DFT results

NaIO3 (space group Pnma) by r2SCAN+rVV10 → unit cell volume (Z = 4) 286.0 Å³, volume per atom 14.30 Å³
TiZr2HfO8 (space group Pmm2, no. 25) by CHGNet 0.3.0 (machine-learned potential) → volume of the unit cell 134.8 Å³, number of formula units Z 1, volume per atom 11.23 Å³
Cu2BeSiS4 (space group I-42m, no. 121) by r2SCAN meta-GGA → unit cell volume 265.5 Å³, number of formula units Z 2
Pb3Mg (space group Immm, no. 71) by r2SCAN meta-GGA → unit-cell volume (8 atoms) 229.5 Å³
TaSbO5 (space group Cmmm, no. 65) by PET-OMAD-S (machine-learned potential) → unit-cell volume (Z = 4) 519.8 Å³
GeTeO4 (space group Cmmm, no. 65) by DFT (PBEsol) → cell volume V 142.7 Å³, number of atoms in the cell 12
CoSb6Se2 (space group P-62m, no. 189) by DFT-LDA → unit-cell volume (9 atoms) 208.3 Å³
L12 La3In (space group Pm-3m) by DFT (PBEsol) → unit cell volume 122.6 Å³, number of atoms in the cell 4
NiHf5Sb2 (space group I4/mcm, no. 140) by r2SCAN meta-GGA → unit cell volume 648.6 Å³, number of formula units Z 4
Hf3Mn2Ag (space group P4/mmm) by SG4 → unit cell volume 99.41 Å³, number of formula units Z 1
LuLiCs2I6 (space group Fm-3m, no. 225) by PET-OMAD-S (machine-learned potential) → unit-cell volume (40 atoms) 1606 Å³
AgCdLa4Mg6 (space group Fmm2, no. 42) by r2SCAN meta-GGA → unit-cell volume (48 atoms) 1319 Å³, volume per atom 27.48 Å³
Fe2Mn10Y (space group C222_1, no. 20) by r2SCAN meta-GGA → unit-cell volume (52 atoms) 784.7 Å³
CsCuF4 (space group P4/mmm) by r2SCAN+rVV10 → unit cell volume (6 atoms) 92.58 Å³
RhCe2 (space group R-3m, no. 166) by SevenNet-0 (machine-learned potential) (remark: doubtful: it relaxed to a cell whose proportions differ from the given one's by over 8%) → unit cell volume (hexagonal axes) 239.7 Å³, number of atoms in the cell 9
RbCsGeBrCl3 (space group Imm2, no. 44) by HISS → unit-cell volume (Z = 2) 488.1 Å³, volume per atom 34.86 Å³
WSiO5 (space group Pnma, no. 62) by r2SCAN meta-GGA → cell volume (Z = 4) 401.8 Å³
AcLi3Sb2 (space group P-3m1, no. 164) by r2SCAN meta-GGA → unit cell volume (6 atoms) 147.7 Å³
ZrGe5As8 (space group I-4, no. 82) by DFT (PBEsol) → conventional cell volume 611.8 Å³, number of atoms in the cell 28
AlAu2 (space group Fm-3m, no. 225) by rSCAN → unit-cell volume (Z = 4) 220.7 Å³, volume per atom 18.39 Å³
GaGeSb (space group R-3m, no. 166) by SevenNet-l3i5 (machine-learned potential) → conventional cell volume (hexagonal axes, 18 atoms) 495.7 Å³, volume per atom 27.54 Å³
ThCr2Si2-type Ir2YSi2 by r2SCAN meta-GGA → unit cell volume (Z = 2) 163.9 Å³
La4Si3 (space group I-43d, no. 220) by r2SCAN meta-GGA → unit cell volume 816.5 Å³, number of formula units Z 4
BaAu5Ga3 (space group Cmcm) by r2SCAN meta-GGA → unit cell volume (Z = 4) 754.9 Å³